Simulation summary

triclinic Cu₂MgMn₄O₂₄P₆ (space group P1)
functional: r2SCAN+U
B/G: 2.24
longitudinal wave velocity: 6.34 km/s
transverse sound velocity: 3.35 km/s
vm: 3.75 km/s
θ_Debye: 489 K
theoretical minimum κL: 1.4 W m-1 K-1

tetragonal Al₈Cr₄Lu (space group I4/mmm)
functional: DFT (r2SCAN)
resistivity–mean free path product along the worst axis: 61.4 ×10⁻¹⁶ Ω m²

monoclinic C₆H₆S₆ (space group P2₁/c)
functional: optPBE-vdW
reciprocal of the direction-averaged inverse hole effective mass: 3.648 m_0

triclinic C₆H₉F₆NdO₉ (space group P-1)
functional: r2SCAN+rVV10
modulus of rigidity: 9.7 GPa
Young's modulus: 25.4 GPa
Poisson's ratio (μ): 0.31
mass density: 2.53 g/cm³
K: 22.2 GPa
elastic anisotropy index Aᵁ: 2.5